scheelite SrWO₄ was studied in PBE, where its unit cell volume (24 atoms) equals 365.5 Å³.
Within LDA, SbTe [I4/mmm] is found to have a unit cell volume (8 atoms) of 244.5 Å³.